Computed values

compound & symmetry & system & functional & largest long-lived local moment along one axis in paramagnetic DMFT [Bohr magnetons] & largest instantaneous local magnetic moment along one axis from DMFT [Bohr magnetons] \\
\hline
Li$_5$NiN$_2$ & P$\bar{3}$m1, no. 164 & double counting: fixed, bands: r2scan, kelvin: 600 & r²SCAN+DMFT at 600 K with a fixed double counting, paramagnetic & 0.83 & 1.10 \\